{"formula": "YZnAsO", "sg": "P4/nmm", "case": "at 300 K", "xc": "r2SCAN", "median group velocity vg of the heat carriers in the direction of maximum thermal conductivity [km s⁻¹]": 2.1, "median lifetime of heat-carrying phonons along the direction of highest thermal conductivity [ps]": 5.0}
{"formula": "gillespite-type SrCrSi4O10", "case": "300 K", "xc": "r2SCAN+U", "κ-weighted median phonon speed [km s⁻¹]": 2.2}
{"formula": "AgCrTeO6", "sg": "#9", "case": "600 K", "xc": "r2SCAN", "median group velocity vg of the heat carriers in the direction of maximum thermal conductivity [km s⁻¹]": 2.1, "median lifetime of heat-carrying phonons along the direction of highest thermal conductivity [ps]": 4.1}
{"formula": "BaSrZn2O2Te2", "sg": "#156", "case": "300 K", "xc": "r2SCAN", "median group velocity vg of the heat carriers in the direction of maximum thermal conductivity [km s⁻¹]": 1.3, "median lifetime of heat-carrying phonons along the direction of highest thermal conductivity [ps]": 12}